DFT results

Within a dielectric-dependent hybrid+SOC, PbHfO3/SrZr0.5Hf0.5O3 on SrZr0.5Hf0.5O3(001) is found to have an E$_v$(PbHfO$_3$) - E$_v$(SrZr$_{0.5}$Hf$_{0.5}$O$_3$) of 1.277 eV, a calculated band gap E$_g$ of PbHfO$_3$ of 3.581 eV and a calculated band gap E$_g$ of SrZr$_{0.5}$Hf$_{0.5}$O$_3$ of 6.167 eV.
Li2FeCr(PO4)2 [P21/m] was studied in r2SCAN+U, where its magnetic moment per atom equals 0.00 μ_B/atom.
Within HSE06+SOC, electrons in the conduction band of ScAuSi [P$\bar{6}$m2, No. 187] is found to have a thermoelectric power (TEP) at 900 K with doping of 1e+18 per cubic centimetre of 5 μV K⁻¹, a thermoelectric power (TEP) at 900 K with doping of 1e+19 per cubic centimetre of 4 μV K⁻¹, a thermoelectric power (TEP) at 900 K with doping of 1e+20 per cubic centimetre of 0 μV K⁻¹ and a thermoelectric power (TEP) at 900 K with doping of 1e+21 per cubic centimetre of -31 μV K⁻¹.
Within DFT-r2SCAN, Zr3Pt12Al [P4/mmm] is found to have a calculated band-gap energy of 0.00 eV.